Y3Pd4Al2 (C2/m) by DFT (r2SCAN) => plasma energy 3.87 eV, root-mean-square Fermi velocity 4.71 ×10⁵ m/s, interconnect figure of merit ρλ 16.5 ×10⁻¹⁶ Ω m², smallest principal plasma frequency 2.76 eV, plasma frequency along the direction where it is highest 4.93 eV, resistivity scaling figure of merit ρλ for the best axis 11.3 ×10⁻¹⁶ Ω m²
RbSn4S8 (C2/m) by r2SCAN+rVV10 => plasma energy 2.22 eV, root-mean-square Fermi velocity 4.91 ×10⁵ m/s, interconnect figure of merit ρλ 49.0 ×10⁻¹⁶ Ω m², smallest principal plasma frequency 0.13 eV, plasma frequency along the direction where it is highest 2.72 eV, resistivity scaling figure of merit ρλ for the best axis 32.7 ×10⁻¹⁶ Ω m²